Simulation summary

crystal  space group  functional  result
monoclinic AsRuSb  No. 14  MACE-MPA-0 (machine-learned potential)  unit cell volume 232.2 Å³; number of atoms in the cell 12
cubic Mg<sub>4</sub>Ni<sub>3</sub>Pt<sub>9</sub>  No. 221  BEEF-vdW  unit cell volume 488.3 Å³; number of atoms in the cell 32
trigonal ordered HgS<sub>0.25</sub>Se<sub>0.75</sub>  No. 156  DFT (PBEsol)  unit cell volume 225.2 Å³; number of atoms in the cell 8
tetragonal CoFeIrTi<sub>3</sub>  No. 139  DFT (PBEsol)  unit cell volume (Z = 4) 321.1 Å³; volume per atom 13.38 Å³
LiHgI3  Cmc21  HSE06+D3  unit cell volume 653.4 Å³; number of atoms in the cell 20
monoclinic GeLi<sub>4</sub>N<sub>6</sub>SnSr<sub>3</sub>  No. 8  hybrid DFT (HSE06)  unit cell volume (Z = 2) 408.8 Å³
rhombohedral As<sub>3</sub>In<sub>4</sub>Sb  No. 160  DFT (PBEsol)  unit cell volume (hexagonal axes) 714.1 Å³; number of formula units Z 3; volume per atom 29.76 Å³
monoclinic ordered Hf<sub>0.5</sub>Ti<sub>0.5</sub>O<sub>2</sub>  No. 13  MACE-MPA-0 (machine-learned potential)  unit cell volume 155.9 Å³; number of atoms in the cell 12
monoclinic Si<sub>3</sub>Sn<sub>5</sub>  No. 8  PET-MAD-S 1.6 (machine-learned potential)  unit cell volume 468.7 Å³; number of formula units Z 2; volume per atom 29.29 Å³
Ti2Al3Pt3  Pmmn  DFT (PBEsol)  unit cell volume (Z = 2) 241.1 Å³; volume per atom 15.07 Å³
Hg2SnSiAs4  I-4  r2SCAN+rVV10  unit cell volume 414.1 Å³; number of atoms in the cell 16
monoclinic Ag<sub>3</sub>F<sub>7</sub>Ti  No. 8  LC-ωPBE  unit cell volume (22 atoms) 324.3 Å³